crystal	symmetry	functional	result
Xe (xenon)	Fm3̄m	PBEsol+D3(BJ)-ATM+SOC	unit cell volume (4 atoms) 219.2 Å³
CuAu-ordered GaAlAs₂	P4̄m2	MACE-MPA-0 (machine-learned potential)	unit-cell volume 94.22 Å³; number of formula units Z 1; volume per atom 23.56 Å³
CdHgZnTe₃	C2	r²SCAN	unit cell volume (12 atoms) 395.9 Å³
InC₃Te	P6̄m2	rev-vdW-DF2	volume of the unit cell (10 atoms) 203.0 Å³; volume per atom 20.30 Å³
Hf₃ZrTiN₅	Imm2	PBE	cell volume V 228.0 Å³; number of formula units Z 2; volume per atom 11.40 Å³
MnAg₃Au₁₂	P4/mmm	r²SCAN	cell volume V (Z = 1) 277.4 Å³
ZrWCoSi₂	I4̄m2	PBEsol	cell volume (Z = 2) 149.2 Å³
Pb₂ZrTiO₆ (lead zirconate titanate 50/50)	R3m	MACE-MPA-0+D3(BJ) (machine-learned potential)	cell volume V (hexagonal axes, 30 atoms) 411.5 Å³
Ca5Ta4O15	P-3c1	r²SCAN	cell volume V (Z = 2) 605.3 Å³
rock-salt InP	Fm-3m	LDA	cell volume 158.1 Å³; number of formula units Z 4; volume per atom 19.76 Å³
Cs2Sr3Ti4O11F2	I4/mmm	r2SCAN+rVV10	volume of the unit cell (44 atoms) 594.4 Å³
Li₂BaSrP₂	P3̄m1	SevenNet-l3i5 (machine-learned potential)	conventional cell volume 144.0 Å³; number of atoms in the cell 6; volume per atom 24.00 Å³